DFT results

Q: What does r2SCAN+U give for hausmannite (Mn$_3$O$_4$)?
A: The mean linear thermal expansion at 300 K is 7.1 ppm/K, the mean linear thermal expansion from 300 to 1000 K is 8.4 ppm/K, the fully quasi harmonic thermal expansion at 300 K is 7.4 ppm/K, the mean Gruneisen parameter at 300 K is 1.02, the thermal pressure at 300 K is 2.9 MPa/K and the zero point swelling is 0.67 % of volume.
In the lab, it shows a linear thermal expansion coefficient of 8.8 10⁻⁶/K (298 to 1073 K).

Task: estimate the r2SCAN result for Fe$_3$Co$_4$Al intermetallic (space group P4/mmm).
Answer: mean linear thermal expansion at 300 K 8.5 ppm/K, mean linear thermal expansion from 300 to 1000 K 9.2 ppm/K, fully quasi harmonic thermal expansion at 300 K 8.8 ppm/K, mean Gruneisen parameter at 300 K 1.57, thermal pressure at 300 K 5.0 MPa/K and zero point swelling 0.52 % of volume

Q: What does r2SCAN give for bct Fe$_3$B?
A: The mean linear thermal expansion at 300 K is 10.0 ppm/K, the mean linear thermal expansion from 300 to 1000 K is 11.3 ppm/K, the fully quasi harmonic thermal expansion at 300 K is 10.5 ppm/K, the mean Gruneisen parameter at 300 K is 1.61, the thermal pressure at 300 K is 5.8 MPa/K and the zero point swelling is 0.72 % of volume.

Task: estimate the r2SCAN result for YNi5 (space group P6/mmm).
Answer: mean linear thermal expansion at 300 K 10.7 ppm/K, mean linear thermal expansion from 300 to 1000 K 11.4 ppm/K, fully quasi harmonic thermal expansion at 300 K 11.3 ppm/K, electrons part of thermal expansion 0.2 ppm/K, mean Gruneisen parameter at 300 K 1.72 and thermal pressure at 300 K 5.1 MPa/K

Q: What does r2SCAN give for pyrochlore Lu$_2$Ru$_2$O$_7$?
A: The mean linear thermal expansion at 300 K is 8.0 ppm/K, the mean linear thermal expansion from 300 to 1000 K is 9.2 ppm/K, the fully quasi harmonic thermal expansion at 300 K is 8.4 ppm/K, the mean Gruneisen parameter at 300 K is 1.82, the thermal pressure at 300 K is 5.1 MPa/K and the zero point swelling is 0.65 % of volume.

Q: What does r2SCAN give for Co$_3$NiSi$_8$ (cobalt nickel silicide) (space group Pm$\bar{3}$m)?
A: The mean linear thermal expansion at 300 K is 8.1 ppm/K, the mean linear thermal expansion from 300 to 1000 K is 9.3 ppm/K, the fully quasi harmonic thermal expansion at 300 K is 8.4 ppm/K, the mean Gruneisen parameter at 300 K is 1.66, the thermal pressure at 300 K is 4.6 MPa/K and the zero point swelling is 0.64 % of volume.

Task: estimate the r2SCAN+rVV10 result for AlSb (aluminum antimonide).
Answer: mean linear thermal expansion at 300 K 4.3 ppm/K, mean linear thermal expansion from 300 to 1000 K 4.9 ppm/K, fully quasi harmonic thermal expansion at 300 K 4.4 ppm/K, mean Gruneisen parameter at 300 K 0.57, thermal pressure at 300 K 0.73 MPa/K and zero point swelling 0.38 % of volume
When it is measured, the linear thermal expansion coefficient is 3.7 10⁻⁶/K (zincblende, 300 K) and the Grüneisen parameter is 0.6 (high-temperature value, thermal expansion).

Q: What does r2SCAN give for BeSnP2 (space group I-42d)?
A: The mean linear thermal expansion at 300 K is 5.5 ppm/K, the mean linear thermal expansion from 300 to 1000 K is 6.9 ppm/K, the fully quasi harmonic thermal expansion at 300 K is 5.6 ppm/K, the mean Gruneisen parameter at 300 K is 0.75, the thermal pressure at 300 K is 1.3 MPa/K and the zero point swelling is 0.68 % of volume.

Q: What does r2SCAN give for Ge3Si (space group P-4m2)?
A: The mean linear thermal expansion at 300 K is 5.4 ppm/K, the mean linear thermal expansion from 300 to 1000 K is 6.1 ppm/K, the fully quasi harmonic thermal expansion at 300 K is 5.5 ppm/K, the mean Gruneisen parameter at 300 K is 0.75, the thermal pressure at 300 K is 1.2 MPa/K and the zero point swelling is 0.42 % of volume.